Simulation summary

orthorhombic Mg2CdHgZn4Te8 (Amm2) by PBEsol -> cell volume 980.7 Å³, number of formula units Z 2
rhombohedral NaTe (sodium telluride) (R3m) by HSE06 -> cell volume (hexagonal axes) 389.5 Å³, number of atoms in the cell 12
monoclinic Cs2Cu2ThS4 (cesium copper thorium sulfide) (C2/m) by r²SCAN -> cell volume (Z = 2) 468.9 Å³
Fe2PdPt5 (Fmmm) by EAM (force field) -> cell volume (Z = 4) 443.2 Å³
Pb3Bi2S6 (R-3m) by r2SCAN+rVV10 -> cell volume (hexagonal axes) 862.6 Å³, number of atoms in the cell 33
monoclinic Ta4Pt4Si3Ge (Pm) by r²SCAN -> cell volume 183.7 Å³, number of formula units Z 1
tetragonal PbAl2S4 (lead aluminum sulfide) (I422) by r2SCAN+rVV10 -> cell volume 320.3 Å³, number of atoms in the cell 14, volume per atom 22.88 Å³
tetragonal intermetallic Y4Ir3Au (P4/mmm) by r²SCAN -> cell volume (Z = 1) 165.8 Å³, volume per atom 20.73 Å³
cubic Mo3Co2BeC (molybdenum cobalt beryllium carbide) (Fd-3m) by r²SCAN -> cell volume 1306 Å³, number of formula units Z 16
U2PdC2 (I4/mmm) by HSE06 (remark: doubtful) -> cell volume 163.7 Å³, number of atoms in the cell 10, volume per atom 16.37 Å³
orthorhombic intermetallic SrMg6Zn6 (Immm) by r²SCAN -> cell volume (Z = 2) 496.6 Å³
zircon-type HfSiO4 by LDA -> cell volume (24 atoms) 251.5 Å³
orthorhombic intermetallic Sc5HfZr2 (Pbam) by r²SCAN -> cell volume 381.8 Å³, number of formula units Z 2, volume per atom 23.86 Å³
tetragonal BiMgSbO6 (P42nm) by r2SCAN+rVV10 -> cell volume 213.7 Å³, number of atoms in the cell 18, volume per atom 11.87 Å³
tetragonal Sm2BiO2 (samarium bismuth oxide) (I4/mmm) by PBEsol -> cell volume 210.2 Å³, number of formula units Z 2
cubic CaTiF6 (calcium titanium fluoride) (Fm-3m) by vdW-DF-C09 -> cell volume (Z = 4) 557.2 Å³, volume per atom 17.41 Å³
Ir2CuAl (P3m1) by PET-OMat-S (machine-learned potential) -> cell volume 55.75 Å³, number of atoms in the cell 4
LaCaPS (R-3m) by PET-MAD-S 1.6 (machine-learned potential) -> cell volume (hexagonal axes, Z = 6) 657.6 Å³
cubic ordered Mg0.25Cd0.75Se (P-43m) by HSEsol -> cell volume (8 atoms) 219.1 Å³
tetragonal YScTe (yttrium scandium telluride) (P4/nmm) by r²SCAN -> cell volume (Z = 2) 150.5 Å³, volume per atom 25.09 Å³
PbVO2(SeO3)F (Pbca) by B3LYP -> cell volume (72 atoms) 1115 Å³
monoclinic intermetallic Ba4CuAu (P21/c) by r²SCAN -> cell volume (12 atoms) 583.7 Å³
tetragonal GdPt2Si2 (gadolinium platinum silicide) (I4/mmm) by PBEsol -> cell volume 169.2 Å³, number of atoms in the cell 10
orthorhombic Ca2CdSb2 (calcium cadmium antimonide) (Cmc21) by r2SCAN+rVV10 -> cell volume (Z = 4) 586.0 Å³